Simulation summary

With DFT-r2SCAN, we obtain for KNaMg2Si4O10F2 in C2/m a unit cell volume of 482.4 Å³ and a number of atoms in the cell of 40.